First-principles data

CaAu2Zn2Ga2 (space group R-3m)
functional: r²SCAN
number of 5d electrons per gold atom in filled states: 9.6
gold 5d band centre (filled states only, Fermi level at zero): -5.42 eV
number of 3d electrons per zinc atom in filled states: 10
zinc 3d band centre (filled states only, Fermi level at zero): -7.58 eV
number of 4s electrons per gallium atom in filled states: 1.5
gallium 4s band centre (filled states only, Fermi level at zero): -6.53 eV

Ca8IrGa2 (space group C2/m)
functional: r²SCAN
number of 5d electrons per iridium atom in filled states: 8.8
iridium 5d band centre (filled states only, Fermi level at zero): -1.87 eV
number of 4s electrons per gallium atom in filled states: 1.7
gallium 4s band centre (filled states only, Fermi level at zero): -5.70 eV
number of 4p electrons per gallium atom in filled states: 3.7
gallium 4p band centre (filled states only, Fermi level at zero): -1.07 eV

cubic AgBr6Cs2Sb
functional: r2SCAN+rVV10
number of 5p electrons per cesium atom in filled states: 6.0
occupied Cs 5p band centre relative to the VBM: -8.18 eV
number of 4d electrons per silver atom in filled states: 9.9
occupied Ag 4d band centre relative to the VBM: -3.32 eV
number of 5s electrons per antimony atom in filled states: 1.9
occupied Sb 5s band centre relative to the VBM: -8.42 eV

BaCoO5Te (space group C2/c)
functional: r2SCAN+U
number of 5p electrons per barium atom in filled states: 5.9
occupied Ba 5p band centre relative to the VBM: -10.54 eV
number of 3d electrons per cobalt atom in filled states: 7.2
occupied Co 3d band centre relative to the VBM: -2.71 eV
number of 5s electrons per tellurium atom in filled states: 0.7
occupied Te 5s band centre relative to the VBM: -10.22 eV

rubidium barium gallium fluoride RbBaGaF6 (space group P-31c)
functional: r²SCAN
number of 4p electrons per gallium atom in filled states: 0.6
occupied Ga 4p band centre relative to the VBM: -2.56 eV
number of 2p electrons per fluorine atom in filled states: 5.7
occupied F 2p band centre relative to the VBM: -1.13 eV

intermetallic Hf3Bi (space group Cmcm)
functional: r²SCAN
number of 5d electrons per hafnium atom in filled states: 3.1
hafnium 5d band centre (filled states only, Fermi level at zero): -1.66 eV
number of 6s electrons per bismuth atom in filled states: 1.6
bismuth 6s band centre (filled states only, Fermi level at zero): -11.81 eV
number of 6p electrons per bismuth atom in filled states: 3.5
bismuth 6p band centre (filled states only, Fermi level at zero): -3.64 eV

intermetallic Sc2AuGa (space group P4/mmm)
functional: r²SCAN
number of 4p electrons per gallium atom in filled states: 2.6
gallium 4p band centre (filled states only, Fermi level at zero): -2.51 eV

PdAgAu4 (space group C2/m)
functional: r²SCAN
number of 4d electrons per palladium atom in filled states: 9.5
palladium 4d band centre (filled states only, Fermi level at zero): -2.11 eV
number of 4d electrons per silver atom in filled states: 9.9
silver 4d band centre (filled states only, Fermi level at zero): -4.44 eV
number of 5d electrons per gold atom in filled states: 9.8
gold 5d band centre (filled states only, Fermi level at zero): -4.20 eV

Ta5Sb (space group Cmmm)
functional: r²SCAN
number of 5d electrons per tantalum atom in filled states: 4.1
tantalum 5d band centre (filled states only, Fermi level at zero): -2.07 eV
number of 5s electrons per antimony atom in filled states: 1.4
antimony 5s band centre (filled states only, Fermi level at zero): -11.09 eV
number of 5p electrons per antimony atom in filled states: 3.5
antimony 5p band centre (filled states only, Fermi level at zero): -4.67 eV

CdGeHgO4 (space group Cmcm)
functional: r²SCAN
number of 5d electrons per mercury atom in filled states: 9.8
occupied Hg 5d band centre relative to the VBM: -5.05 eV
number of 4d electrons per cadmium atom in filled states: 9.9
occupied Cd 4d band centre relative to the VBM: -6.11 eV
number of 4s electrons per germanium atom in filled states: 0.5
occupied Ge 4s band centre relative to the VBM: -7.00 eV

Cu3O16P4Sb (space group Pm)
functional: r²SCAN
number of 3d electrons per copper atom in filled states: 9.1
occupied Cu 3d band centre relative to the VBM: -2.69 eV
number of 5s electrons per antimony atom in filled states: 0.7
occupied Sb 5s band centre relative to the VBM: -11.38 eV
number of 5p electrons per antimony atom in filled states: 1.1
occupied Sb 5p band centre relative to the VBM: -7.93 eV

Cl4Cs2S (space group I4/mmm)
functional: r2SCAN+rVV10
number of 5p electrons per cesium atom in filled states: 6.0
occupied Cs 5p band centre relative to the VBM: -6.91 eV
number of 3p electrons per sulfur atom in filled states: 3.8
number of 3p electrons per chlorine atom in filled states: 5.5
occupied Cl 3p band centre relative to the VBM: -2.16 eV